Computed values

[r2SCAN+U] MgFe2PdO6 (magnesium iron palladium oxide) [R3]: V_zz(Mg) = 0.48 ×10²¹ V/m², EFG asymmetry (Mg) = 0.00, absolute value of the nuclear quadrupole coupling constant of magnesium = 2.29 MHz, highest zero-field quadrupole resonance frequency of the Mg nuclei = 0.686 MHz
[r2SCAN meta-GGA] CaLaMgTaO6 [Pc]: V_zz(Ca) = -2.18 ×10²¹ V/m², EFG asymmetry (Ca) = 0.09, absolute value of the nuclear quadrupole coupling constant of calcium = 2.15 MHz, highest zero-field quadrupole resonance frequency of the Ca nuclei = 0.461 MHz, V_zz(La) = -11.5 ×10²¹ V/m², EFG asymmetry (La) = 0.34
[r2SCAN meta-GGA] La2Pd3InSn4 [P-4m2]: V_zz(La) = 6.64 ×10²¹ V/m², EFG asymmetry (La) = 0.37, absolute value of the nuclear quadrupole coupling constant of lanthanum = 33.1 MHz, highest zero-field quadrupole resonance frequency of the La nuclei = 6.99 MHz, V_zz(In) = -6.51 ×10²¹ V/m², EFG asymmetry (In) = 0.00
[r2SCAN+rVV10] PbEuI4 (lead europium iodide) [C2/m]: V_zz(Pb) = 1.24 ×10²¹ V/m², EFG asymmetry (Pb) = 0.13, V_zz(Eu) = 1.08 ×10²¹ V/m², EFG asymmetry (Eu) = 0.13, absolute value of the nuclear quadrupole coupling constant of europium = 23.5 MHz, highest zero-field quadrupole resonance frequency of the Eu nuclei = 7.04 MHz
[r2SCAN meta-GGA] intermetallic BaLaPd2In4 [Amm2]: V_zz(Ba) = 5.46 ×10²¹ V/m², EFG asymmetry (Ba) = 0.03, absolute value of the nuclear quadrupole coupling constant of barium = 31.1 MHz, highest zero-field quadrupole resonance frequency of the Ba nuclei = 15.6 MHz, V_zz(La) = 12.6 ×10²¹ V/m², EFG asymmetry (La) = 0.39
[r2SCAN+rVV10] CsNaMgTe2 (cesium sodium magnesium telluride) [C2/m]: V_zz(Cs) = -4.72 ×10²¹ V/m², EFG asymmetry (Cs) = 0.71, absolute value of the nuclear quadrupole coupling constant of cesium = 0.391 MHz, highest zero-field quadrupole resonance frequency of the Cs nuclei = 0.079 MHz, V_zz(Na) = -0.22 ×10²¹ V/m², EFG asymmetry (Na) = 0.43
[r2SCAN meta-GGA] B4CsK2O10P [P-1]: V_zz(Cs) = 8.30 ×10²¹ V/m², EFG asymmetry (Cs) = 0.93, absolute value of the nuclear quadrupole coupling constant of cesium = 0.688 MHz, highest zero-field quadrupole resonance frequency of the Cs nuclei = 0.134 MHz, V_zz(P) = 4.37 ×10²¹ V/m², EFG asymmetry (P) = 0.82
[r2SCAN meta-GGA] intermetallic Sr2Pt4In3Ga [P-4m2]: V_zz(Sr) = -0.44 ×10²¹ V/m², EFG asymmetry (Sr) = 0.19, absolute value of the nuclear quadrupole coupling constant of strontium = 3.28 MHz, highest zero-field quadrupole resonance frequency of the Sr nuclei = 0.545 MHz, V_zz(Ga) = 2.76 ×10²¹ V/m², EFG asymmetry (Ga) = 0.00
[r2SCAN meta-GGA] Ca3GaAlSi2 (calcium gallium aluminum silicide) [Imm2]: V_zz(Ga) = -3.52 ×10²¹ V/m², EFG asymmetry (Ga) = 0.78, absolute value of the nuclear quadrupole coupling constant of gallium = 14.6 MHz, highest zero-field quadrupole resonance frequency of the Ga nuclei = 7.99 MHz, V_zz(Al) = 1.48 ×10²¹ V/m², EFG asymmetry (Al) = 0.57
[r2SCAN meta-GGA] Pt2PdSi (platinum palladium silicide) [Cmcm]: V_zz(Pd) = -5.01 ×10²¹ V/m², EFG asymmetry (Pd) = 0.58, absolute value of the nuclear quadrupole coupling constant of palladium = 80.0 MHz, highest zero-field quadrupole resonance frequency of the Pd nuclei = 22.7 MHz, V_zz(Si) = 1.60 ×10²¹ V/m²
[r2SCAN meta-GGA] intermetallic Mg5Ag6Al [Immm]: V_zz(Al) = 0.27 ×10²¹ V/m², EFG asymmetry (Al) = 0.72, absolute value of the nuclear quadrupole coupling constant of aluminum = 0.943 MHz, highest zero-field quadrupole resonance frequency of the Al nuclei = 0.261 MHz
[r2SCAN meta-GGA] Y2AlSe (yttrium aluminum selenide) [Cmcm]: V_zz(Al) = -0.96 ×10²¹ V/m², EFG asymmetry (Al) = 0.63, absolute value of the nuclear quadrupole coupling constant of aluminum = 3.40 MHz, highest zero-field quadrupole resonance frequency of the Al nuclei = 0.956 MHz, V_zz(Se) = -5.50 ×10²¹ V/m², EFG asymmetry (Se) = 0.30
[r2SCAN meta-GGA] intermetallic Ta5Nb [Cmmm]: V_zz(Nb) = 0.18 ×10²¹ V/m², EFG asymmetry (Nb) = 0.82, absolute value of the nuclear quadrupole coupling constant of niobium = 1.36 MHz, highest zero-field quadrupole resonance frequency of the Nb nuclei = 0.214 MHz
[r2SCAN meta-GGA] intermetallic BaSr3In [P2_1/c]: V_zz(Ba) = -2.83 ×10²¹ V/m², EFG asymmetry (Ba) = 0.77, absolute value of the nuclear quadrupole coupling constant of barium = 16.1 MHz, highest zero-field quadrupole resonance frequency of the Ba nuclei = 8.81 MHz, V_zz(In) = 3.14 ×10²¹ V/m², EFG asymmetry (In) = 0.51
[r2SCAN meta-GGA] ILiO6Pt [P-31c]: V_zz(Li) = -0.024 ×10²¹ V/m², EFG asymmetry (Li) = 0.00, absolute value of the nuclear quadrupole coupling constant of lithium = 0.023 MHz, highest zero-field quadrupole resonance frequency of the Li nuclei = 0.012 MHz, V_zz(I) = 8.31 ×10²¹ V/m², EFG asymmetry (I) = 0.00
[r2SCAN+rVV10] Cs3Ca2Cl6 (cesium calcium chloride) [I4/mmm]: V_zz(Ca) = 0.29 ×10²¹ V/m², EFG asymmetry (Ca) = 0.00, absolute value of the nuclear quadrupole coupling constant of calcium = 0.283 MHz, highest zero-field quadrupole resonance frequency of the Ca nuclei = 0.061 MHz